crystal  symmetry  functional  result
SnAuAgIn  P4_2/mmc  r²SCAN+SOC  cell volume 166.8 Å³; number of atoms in the cell 8
ScTiP2  R-3m  HSE06  conventional cell volume (hexagonal axes) 200.2 Å³; number of atoms in the cell 12
V3Mo3Al  P-1  MACE-MPA-0 (machine-learned potential)  conventional cell volume (14 atoms) 204.2 Å³; volume per atom 14.59 Å³
Zn2SiGeP3Sb  P1  r²SCAN+rVV10  unit cell volume (8 atoms) 168.6 Å³